Simulation summary

r2SCAN gives monoclinic LaTaN$_{3}$ (space group Cm, monoclinic) a Raman shift of the strongest line of 180 cm^-1, a percentage of the total Raman spectral area in the strongest line of 14, a Raman scattering efficiency of the most intense mode of 2100 ×10⁻⁹ per cm per sr, a Raman scattering efficiency integrated over the whole spectrum of 15000 ×10⁻⁹ per cm per sr and an average electronic dielectric constant of 8.93.
r2SCAN gives tetragonal Hf$_{5}$BN$_{4}$ (space group I4/m, tetragonal) an average linear CTE at 1000 K of 7.9 ppm/°C and an average linear CTE at 1300 K of 8.0 ppm/°C.
r²SCAN+U predicts that orthorhombic PbMn$_{2}$F$_{6}$ (space group Pmn2$_{1}$, orthorhombic) has a shear modulus μ of 16 GPa and a tensile modulus of 44 GPa.
r²SCAN+rVV10 gives KOsONCl5 (space group P21/m) a formation enthalpy of -1.03 eV per atom.
r²SCAN+rVV10 gives trigonal HfSeS (space group P3m1, trigonal) (at 300 K) a lattice thermal conductivity κ$_{L}$ of 10 W/mK, an isotopically pure κ$_{ph}$ of 11 W/mK, a phonon thermal conductivity for a grain size of 100 nm of 5.4 W/mK, a lattice component of thermal diffusivity of 6.4 mm²/s, a constant-volume heat capacity of 1.62 MJ/(m³ K) and a heat-capacity-weighted anharmonic linewidth (% of frequency) of 3.1.
r²SCAN+U predicts that the (10$\bar{1}$1) facet of 9R-cesium nickel fluoride (terminated by half a plane of CsF, with Cs beneath) has a computed electronic band gap of the surface of 3.89 eV.
HSE06 predicts that cubic aluminium vanadate (space group F$\bar{4}$3m, cubic) has a formation enthalpy of -2.79 eV per atom.
r²SCAN+rVV10 gives triclinic C$_{12}$H$_{9}$ClN$_{2}$O (space group P$\bar{1}$, triclinic) a valence-band separation E$_{v1}$ − E$_{v2}$ of 0.08 eV.
r²SCAN+U predicts that cubic CaMo$_{2}$O$_{4}$ (space group Fd$\bar{3}$m, cubic) (at 600 K) has a force from third-order IFCs as % of that from second-order IFCs at classical thermal displacements of 25, a percent of heat-carrying phonon scattering due to four-phonon processes of 20 and a tunnelling contribution as a percentage of thermal conductivity of 9.
r2SCAN predicts that hexagonal YCu$_{4}$Ga$_{6}$ (space group P$\bar{6}$m2, hexagonal) has a shear modulus μ of 27.7 GPa, a tensile modulus of 76.4 GPa, a Poisson ratio of 0.38, a density ρ of 7.43 g cm⁻³, a bulk modulus under hydrostatic loading of 103 GPa and a universal anisotropy index A^U of 1.3.
PET-OMat-S (machine-learned potential) predicts that tetragonal Y$_{3}$PdCd$_{2}$ (space group P4/mmm, tetragonal) has a lowest optical phonon frequency at Γ (imaginary shown as negative) of 58.90 cm^-1.
r²SCAN+rVV10 gives 65.6SnO$_{2}$–19.8ZnO–10.4SiO$_{2}$–4.2Ga$_{2}$O$_{3}$ glass (mol%) (remark: a learned potential made the glass) a density ρ of 5.968 g cm⁻³, a tensile modulus of 114.543 GPa, an average number of nearest neighbors per cation of 5.317, a mean nearest-neighbour bond distance of 2.010 Å and an energy of formation from the elements of -1.857 eV per atom.
r²SCAN with HSE06 band edges predicts that a W dopant on a Si site in sinoite (disilicon dinitride oxide) has a (2-/3-) CTL above the VBM of 5.98 eV and a (2-/3-) CTL below the CBM of 0.62 eV.
PBEsol predicts that a S dopant on a F site in cubic perovskite cesium strontium fluoride (1 in 21) has a substitution energy of 5.40 eV.
PBEsol predicts that CsKPdGe2 (space group P-6m2) (+2% equibiaxial strain in (10-10), other strain components zero) has a lowest optical phonon frequency at Γ (imaginary shown as negative) of 21.22 cm^-1.
HSE06 gives triclinic Ag$_{16}$In$_{15}$RuTe$_{24}$Se$_{8}$ (space group P1, triclinic) a computed band gap of 0.78 eV.